GeNTe [#12] by r2SCAN+rVV10 => main component V<sub>zz</sub> of the EFG tensor at Ge -3.43 ×10²¹ V/m², Ge quadrupolar asymmetry parameter η<sub>Q</sub> 0.03, size of the Ge NMR quadrupolar coupling C<sub>Q</sub> 16.2 MHz, highest ν<sub>NQR</sub>(Ge) 2.71 MHz, main component V<sub>zz</sub> of the EFG tensor at N -11.3 ×10²¹ V/m², N quadrupolar asymmetry parameter η<sub>Q</sub> 0.02
Ag<sub>2</sub>MnSbSe<sub>4</sub> [#31] by r2SCAN+rVV10 => main component V<sub>zz</sub> of the EFG tensor at Sb 1.39 ×10²¹ V/m², Sb quadrupolar asymmetry parameter η<sub>Q</sub> 0.12, size of the Sb NMR quadrupolar coupling C<sub>Q</sub> 18.3 MHz, highest ν<sub>NQR</sub>(Sb) 5.46 MHz
CuIn<sub>2</sub> [#15] by r2SCAN => main component V<sub>zz</sub> of the EFG tensor at Cu -1.89 ×10²¹ V/m², Cu quadrupolar asymmetry parameter η<sub>Q</sub> 0.00, size of the Cu NMR quadrupolar coupling C<sub>Q</sub> 10.0 MHz, highest ν<sub>NQR</sub>(Cu) 5.02 MHz, main component V<sub>zz</sub> of the EFG tensor at In -5.16 ×10²¹ V/m², In quadrupolar asymmetry parameter η<sub>Q</sub> 0.21
Au<sub>8</sub>Al<sub>2</sub>Bi [#12] by r2SCAN => main component V<sub>zz</sub> of the EFG tensor at Al -1.26 ×10²¹ V/m², Al quadrupolar asymmetry parameter η<sub>Q</sub> 0.37, size of the Al NMR quadrupolar coupling C<sub>Q</sub> 4.45 MHz, highest ν<sub>NQR</sub>(Al) 1.30 MHz, main component V<sub>zz</sub> of the EFG tensor at Bi 18.5 ×10²¹ V/m², Bi quadrupolar asymmetry parameter η<sub>Q</sub> 0.34
MnPS<sub>3</sub> [#148] by r2SCAN+rVV10 => main component V<sub>zz</sub> of the EFG tensor at S 17.6 ×10²¹ V/m², S quadrupolar asymmetry parameter η<sub>Q</sub> 0.08, size of the S NMR quadrupolar coupling C<sub>Q</sub> 29.5 MHz, highest ν<sub>NQR</sub>(S) 14.8 MHz
VIr<sub>5</sub>Al<sub>4</sub> [#123] by r2SCAN => main component V<sub>zz</sub> of the EFG tensor at V 0.99 ×10²¹ V/m², V quadrupolar asymmetry parameter η<sub>Q</sub> 0.09, size of the V NMR quadrupolar coupling C<sub>Q</sub> 1.25 MHz, highest ν<sub>NQR</sub>(V) 0.267 MHz
Zr<sub>6</sub>IrPd [#139] by r2SCAN => main component V<sub>zz</sub> of the EFG tensor at Pd -5.95 ×10²¹ V/m², Pd quadrupolar asymmetry parameter η<sub>Q</sub> 0.00, size of the Pd NMR quadrupolar coupling C<sub>Q</sub> 94.9 MHz, highest ν<sub>NQR</sub>(Pd) 28.5 MHz
BiInS2 [C2/m] by r2SCAN+rVV10 => main component V<sub>zz</sub> of the EFG tensor at Bi 91.7 ×10²¹ V/m², Bi quadrupolar asymmetry parameter η<sub>Q</sub> 0.19, size of the Bi NMR quadrupolar coupling C<sub>Q</sub> 936 MHz, highest ν<sub>NQR</sub>(Bi) 155 MHz
cubic BaNbF7 [No. 205] by r2SCAN => main component V<sub>zz</sub> of the EFG tensor at Nb -5.52 ×10²¹ V/m², Nb quadrupolar asymmetry parameter η<sub>Q</sub> 0.00, size of the Nb NMR quadrupolar coupling C<sub>Q</sub> 42.7 MHz, highest ν<sub>NQR</sub>(Nb) 7.12 MHz
SrPt<sub>3</sub>Ga<sub>6</sub> [#11] by r2SCAN => main component V<sub>zz</sub> of the EFG tensor at Sr 4.23 ×10²¹ V/m², Sr quadrupolar asymmetry parameter η<sub>Q</sub> 0.02, size of the Sr NMR quadrupolar coupling C<sub>Q</sub> 31.2 MHz, highest ν<sub>NQR</sub>(Sr) 5.20 MHz
MgRh<sub>4</sub>Zn<sub>2</sub>In [#123] by r2SCAN => main component V<sub>zz</sub> of the EFG tensor at Mg 0.10 ×10²¹ V/m², Mg quadrupolar asymmetry parameter η<sub>Q</sub> 0.00, size of the Mg NMR quadrupolar coupling C<sub>Q</sub> 0.470 MHz, highest ν<sub>NQR</sub>(Mg) 0.141 MHz, main component V<sub>zz</sub> of the EFG tensor at In 0.41 ×10²¹ V/m², In quadrupolar asymmetry parameter η<sub>Q</sub> 0.00
Pd<sub>5</sub>TeSe<sub>8</sub> [#8] by r2SCAN => main component V<sub>zz</sub> of the EFG tensor at Te 27.2 ×10²¹ V/m², Te quadrupolar asymmetry parameter η<sub>Q</sub> 0.09
LaPtP [#109] by r2SCAN => main component V<sub>zz</sub> of the EFG tensor at La -1.98 ×10²¹ V/m², La quadrupolar asymmetry parameter η<sub>Q</sub> 0.37, size of the La NMR quadrupolar coupling C<sub>Q</sub> 9.85 MHz, highest ν<sub>NQR</sub>(La) 2.08 MHz, main component V<sub>zz</sub> of the EFG tensor at P -4.05 ×10²¹ V/m², P quadrupolar asymmetry parameter η<sub>Q</sub> 0.16
VRhPd<sub>2</sub> [#59] by r2SCAN => main component V<sub>zz</sub> of the EFG tensor at V -1.08 ×10²¹ V/m², V quadrupolar asymmetry parameter η<sub>Q</sub> 0.57, size of the V NMR quadrupolar coupling C<sub>Q</sub> 1.36 MHz, highest ν<sub>NQR</sub>(V) 0.282 MHz, main component V<sub>zz</sub> of the EFG tensor at Rh -4.19 ×10²¹ V/m², Rh quadrupolar asymmetry parameter η<sub>Q</sub> 0.73
CaMg<sub>11</sub>Ag [#12] by r2SCAN => main component V<sub>zz</sub> of the EFG tensor at Ca 0.34 ×10²¹ V/m², Ca quadrupolar asymmetry parameter η<sub>Q</sub> 0.77, size of the Ca NMR quadrupolar coupling C<sub>Q</sub> 0.332 MHz, highest ν<sub>NQR</sub>(Ca) 0.067 MHz, main component V<sub>zz</sub> of the EFG tensor at Ag -0.81 ×10²¹ V/m², Ag quadrupolar asymmetry parameter η<sub>Q</sub> 0.53
RbAgHfSeS<sub>2</sub> [#11] by r2SCAN+rVV10 => main component V<sub>zz</sub> of the EFG tensor at Hf -13.0 ×10²¹ V/m², Hf quadrupolar asymmetry parameter η<sub>Q</sub> 0.50, size of the Hf NMR quadrupolar coupling C<sub>Q</sub> 1056 MHz, highest ν<sub>NQR</sub>(Hf) 220 MHz, main component V<sub>zz</sub> of the EFG tensor at Se 10.5 ×10²¹ V/m², Se quadrupolar asymmetry parameter η<sub>Q</sub> 0.67
CaGeBi [#63] by r2SCAN+rVV10 => main component V<sub>zz</sub> of the EFG tensor at Ca 0.84 ×10²¹ V/m², Ca quadrupolar asymmetry parameter η<sub>Q</sub> 0.85, size of the Ca NMR quadrupolar coupling C<sub>Q</sub> 0.831 MHz, highest ν<sub>NQR</sub>(Ca) 0.164 MHz, main component V<sub>zz</sub> of the EFG tensor at Ge -11.7 ×10²¹ V/m², Ge quadrupolar asymmetry parameter η<sub>Q</sub> 0.82
C9H11FN2O3 [P-1] by r2SCAN+rVV10 => main component V<sub>zz</sub> of the EFG tensor at F 28.8 ×10²¹ V/m², F quadrupolar asymmetry parameter η<sub>Q</sub> 0.13
CaNiSiN [P4/nmm] by r2SCAN => main component V<sub>zz</sub> of the EFG tensor at Ca 1.62 ×10²¹ V/m², Ca quadrupolar asymmetry parameter η<sub>Q</sub> 0.00, size of the Ca NMR quadrupolar coupling C<sub>Q</sub> 1.60 MHz, highest ν<sub>NQR</sub>(Ca) 0.343 MHz, main component V<sub>zz</sub> of the EFG tensor at Ni -1.09 ×10²¹ V/m², Ni quadrupolar asymmetry parameter η<sub>Q</sub> 0.00
BiFe(AsO4)2 [I-4m2] by r2SCAN+U => main component V<sub>zz</sub> of the EFG tensor at Bi -5.76 ×10²¹ V/m², Bi quadrupolar asymmetry parameter η<sub>Q</sub> 0.00, size of the Bi NMR quadrupolar coupling C<sub>Q</sub> 58.8 MHz, highest ν<sub>NQR</sub>(Bi) 9.80 MHz, main component V<sub>zz</sub> of the EFG tensor at Fe -3.69 ×10²¹ V/m², Fe quadrupolar asymmetry parameter η<sub>Q</sub> 0.01
ZrZnGa [#187] by r2SCAN => main component V<sub>zz</sub> of the EFG tensor at Zr -9.38 ×10²¹ V/m², Zr quadrupolar asymmetry parameter η<sub>Q</sub> 0.00, size of the Zr NMR quadrupolar coupling C<sub>Q</sub> 39.9 MHz, highest ν<sub>NQR</sub>(Zr) 12.0 MHz, main component V<sub>zz</sub> of the EFG tensor at Zn 2.22 ×10²¹ V/m², Zn quadrupolar asymmetry parameter η<sub>Q</sub> 0.00
Na<sub>2</sub>CN<sub>2</sub> [#12] by r2SCAN => main component V<sub>zz</sub> of the EFG tensor at Na 0.82 ×10²¹ V/m², Na quadrupolar asymmetry parameter η<sub>Q</sub> 0.26, size of the Na NMR quadrupolar coupling C<sub>Q</sub> 2.07 MHz, highest ν<sub>NQR</sub>(Na) 1.05 MHz, main component V<sub>zz</sub> of the EFG tensor at C -3.99 ×10²¹ V/m², C quadrupolar asymmetry parameter η<sub>Q</sub> 0.01
Zr<sub>2</sub>NiGa<sub>2</sub> [#12] by r2SCAN => main component V<sub>zz</sub> of the EFG tensor at Ni 3.68 ×10²¹ V/m², Ni quadrupolar asymmetry parameter η<sub>Q</sub> 0.38, size of the Ni NMR quadrupolar coupling C<sub>Q</sub> 14.4 MHz, highest ν<sub>NQR</sub>(Ni) 7.39 MHz
C<sub>10</sub>H<sub>16</sub>Br<sub>2</sub>N<sub>2</sub>O<sub>2</sub>S [#2] by r2SCAN+rVV10 => main component V<sub>zz</sub> of the EFG tensor at S -17.9 ×10²¹ V/m², S quadrupolar asymmetry parameter η<sub>Q</sub> 0.06, size of the S NMR quadrupolar coupling C<sub>Q</sub> 30.1 MHz, highest ν<sub>NQR</sub>(S) 15.0 MHz